DFT results

cubic Ca4Al6O13(100)/orthorhombic Ba2PdF6(100)
functional: r²SCAN+rVV10 with HSE06 band edges
barrier height for holes going from Ca4Al6O13 to Ba2PdF6: 0.17 eV
barrier height for electrons going from Ba2PdF6 to Ca4Al6O13: 1.74 eV

orthorhombic SrBi2Ta2O9(100)/orthorhombic Bi2TeO6(010)
functional: r²SCAN+rVV10 with HSE06 band edges
barrier height for holes going from SrBi2Ta2O9 to Bi2TeO6: 0.12 eV
barrier height for electrons going from Bi2TeO6 to SrBi2Ta2O9: 0.89 eV

hexagonal ZnO(11-20)/orthorhombic BiTaO4(010)
functional: r²SCAN+rVV10 with HSE06 band edges
barrier height for holes going from ZnO to BiTaO4: 0.581 eV
barrier height for electrons going from BiTaO4 to ZnO: -1.11 eV

cubic KCl(100)/cubic ScN(100)
functional: r²SCAN+rVV10 with HSE06 band edges
barrier height for holes going from KCl to ScN: -4.00 eV
barrier height for electrons going from ScN to KCl: 1.67 eV

tetragonal Mg2NF(001)/cubic LiF(100)
functional: r²SCAN+rVV10 with HSE06 band edges
barrier height for holes going from Mg2NF to LiF: 5.15 eV
barrier height for electrons going from LiF to Mg2NF: -3.03 eV

cubic NaF(100)/cubic MgSe2(100)
functional: r²SCAN+rVV10 with HSE06 band edges
barrier height for holes going from NaF to MgSe2: -2.65 eV
barrier height for electrons going from MgSe2 to NaF: 3.52 eV

cubic GaP(110)/cubic CuBr(110)
functional: r²SCAN+rVV10
remark: not checked against measurements
barrier height for holes going from GaP to CuBr: -0.67 eV
barrier height for electrons going from CuBr to GaP: 0.24 eV

tetragonal ThOTe(001)/trigonal BaZnO2(01-12)
functional: r²SCAN+rVV10 with HSE06 band edges
barrier height for holes going from ThOTe to BaZnO2: 2.65 eV
barrier height for electrons going from BaZnO2 to ThOTe: -0.79 eV

cubic MgAl2O4(111)/orthorhombic LaFeO3(110), lattice match 3
functional: r²SCAN+rVV10 with HSE06 band edges
barrier height for holes going from MgAl2O4 to LaFeO3: -0.993 eV
barrier height for electrons going from LaFeO3 to MgAl2O4: 2.62 eV

R-3m RbPrSe2(10-14) on R-3m B6As(10-11)
functional: r²SCAN+rVV10 with HSE06 band edges
remark: 4f levels left out
barrier height for holes going from RbPrSe2 to B6As: 0.11 eV
barrier height for electrons going from B6As to RbPrSe2: -0.76 eV

Pnma YScO3(001) on P63/m Si3N4(10-10)
functional: r²SCAN+rVV10 with HSE06 band edges
barrier height for holes going from YScO3 to Si3N4: -1.76 eV
barrier height for electrons going from Si3N4 to YScO3: -1.24 eV

Fm-3m PbF2(110) on Amm2 BaTiO3(010)
functional: r²SCAN+rVV10 with HSE06 band edges
barrier height for holes going from PbF2 to BaTiO3: -0.391 eV
barrier height for electrons going from BaTiO3 to PbF2: 1.52 eV

Fd-3m Si(111) on Pn-3m Cu2O(111)
functional: r²SCAN+rVV10 with HSE06 band edges
barrier height for holes going from Si to Cu2O: 0.527 eV
barrier height for electrons going from Cu2O to Si: -0.309 eV

cubic HfO2(111)/cubic CaSe(100)
functional: r²SCAN+rVV10 with HSE06 band edges
barrier height for holes going from HfO2 to CaSe: -2.60 eV
barrier height for electrons going from CaSe to HfO2: -0.01 eV

tetragonal La2O2Te(101)/orthorhombic SrH2(100)
functional: r²SCAN+rVV10 with HSE06 band edges
barrier height for holes going from La2O2Te to SrH2: 1.02 eV
barrier height for electrons going from SrH2 to La2O2Te: -0.58 eV

cubic Th3Sb4(110)/cubic CuBr(110)
functional: r²SCAN+rVV10 with HSE06 band edges
barrier height for holes going from Th3Sb4 to CuBr: 0.55 eV
barrier height for electrons going from CuBr to Th3Sb4: -1.50 eV

trigonal MgCl2(0001)/tetragonal SnO2(100)
functional: r²SCAN+rVV10 with HSE06 band edges
barrier height for holes going from MgCl2 to SnO2: 0.0309 eV
barrier height for electrons going from SnO2 to MgCl2: 4.18 eV

F-43m ZnTe(110) on Pnma LaYO3(100), fit 2
functional: r²SCAN+rVV10 with HSE06 band edges
barrier height for holes going from ZnTe to LaYO3: 2.33 eV
barrier height for electrons going from LaYO3 to ZnTe: -1.99 eV

Pnma MoO3(100) on Fd-3m Ge(110)
functional: r²SCAN+rVV10 with HSE06 band edges
barrier height for holes going from MoO3 to Ge: -3.27 eV
barrier height for electrons going from Ge to MoO3: -0.738 eV

cubic NaF(100)/cubic NaBr(100)
functional: r²SCAN+rVV10 with HSE06 band edges
barrier height for holes going from NaF to NaBr: -2.02 eV
barrier height for electrons going from NaBr to NaF: 1.48 eV

rhombohedral RbLuO2(0001)/orthorhombic AlInN2(100) [wurtzite (11-20)]
functional: r²SCAN+rVV10 with HSE06 band edges
barrier height for holes going from RbLuO2 to AlInN2: 2.01 eV
barrier height for electrons going from AlInN2 to RbLuO2: 4.67 eV

hexagonal MoSe2(0001)/tetragonal Sm2O2Te(101)
functional: r²SCAN+rVV10 with HSE06 band edges
remark: 4f levels left out
barrier height for holes going from MoSe2 to Sm2O2Te: -0.96 eV
barrier height for electrons going from Sm2O2Te to MoSe2: -1.59 eV

rhombohedral RbHoO2(10-14)/cubic GaSb(110)
functional: r²SCAN+rVV10 with HSE06 band edges
remark: 4f levels left out
barrier height for holes going from RbHoO2 to GaSb: -2.36 eV
barrier height for electrons going from GaSb to RbHoO2: 2.09 eV

tetragonal Cu2CdSnTe4(001)/cubic Mg2Ge(110)
functional: r²SCAN+rVV10 with HSE06 band edges
barrier height for holes going from Cu2CdSnTe4 to Mg2Ge: -0.18 eV
barrier height for electrons going from Mg2Ge to Cu2CdSnTe4: -0.09 eV

Cmc21 Si2N2O(110) on R-3m RbErS2(10-14)
functional: r²SCAN+rVV10 with HSE06 band edges
remark: 4f levels left out
barrier height for holes going from Si2N2O to RbErS2: -1.14 eV
barrier height for electrons going from RbErS2 to Si2N2O: 2.35 eV

monoclinic Ca3WO6(10-1)/cubic MgSe(100)
functional: r²SCAN+rVV10 with HSE06 band edges
barrier height for holes going from Ca3WO6 to MgSe: -1.77 eV
barrier height for electrons going from MgSe to Ca3WO6: 0.32 eV

cubic MgTe2(100)/tetragonal HfO2(001)
functional: r²SCAN+rVV10 with HSE06 band edges
barrier height for holes going from MgTe2 to HfO2: 3.76 eV
barrier height for electrons going from HfO2 to MgTe2: -0.81 eV

rhombohedral Al2O3(0001)/orthorhombic FeP2(010)
functional: r²SCAN+rVV10 with HSE06 band edges
barrier height for holes going from Al2O3 to FeP2: -1.42 eV
barrier height for electrons going from FeP2 to Al2O3: 5.16 eV

orthorhombic Cu2CdGeS4(010)/orthorhombic Cu2CdSiSe4(010)
functional: r²SCAN+rVV10 with HSE06 band edges
barrier height for holes going from Cu2CdGeS4 to Cu2CdSiSe4: -0.19 eV
barrier height for electrons going from Cu2CdSiSe4 to Cu2CdGeS4: -0.06 eV

rhombohedral Sr2NBr(0001)/hexagonal WSe2(0001)
functional: r²SCAN+rVV10 with HSE06 band edges
barrier height for holes going from Sr2NBr to WSe2: -0.735 eV
barrier height for electrons going from WSe2 to Sr2NBr: 0.728 eV

P2/c Lu2WO6(001) on C2/m SrBi2O4(100)
functional: r²SCAN+rVV10 with HSE06 band edges
barrier height for holes going from Lu2WO6 to SrBi2O4: -1.40 eV
barrier height for electrons going from SrBi2O4 to Lu2WO6: -0.189 eV

cubic SrTiO3(110)/monoclinic Cu2SnS3(010)
functional: r²SCAN+rVV10 with HSE06 band edges
barrier height for holes going from SrTiO3 to Cu2SnS3: -2.58 eV
barrier height for electrons going from Cu2SnS3 to SrTiO3: 0.15 eV